Computed values

Hg3SSeTe [Imm2]
functional: DFT (PBE)
cell volume (12 atoms): 301.3 Å³